[GGA-PBEsol] Hf7VSi8 (Pmmm): cell volume V = 263.7 Å³, number of atoms in the cell = 16, volume per atom = 16.48 Å³
[r²SCAN] rhodium monoboride (P-6m2): cell volume V = 20.76 Å³, number of atoms in the cell = 2
[DFT-LDA] HgSnCl6 (R-3): cell volume V (hexagonal axes) = 564.3 Å³, number of atoms in the cell = 24
[r²SCAN] AuTlGeTe3 (Cmcm): cell volume V = 680.4 Å³, number of atoms in the cell = 24
[r²SCAN] HfTiWAu (P4/nmm): cell volume V = 141.1 Å³, number of formula units Z = 2
[rVV10] nevskite (BiSe) (P-3m1): cell volume V (12 atoms) = 372.7 Å³
[r²SCAN] Hf3Ba4PoO12 (I4/m): cell volume V (40 atoms) = 605.2 Å³, volume per atom = 15.13 Å³
[GGA-PBEsol] Nb (Im-3m): cell volume V = 34.95 Å³, number of atoms in the cell = 2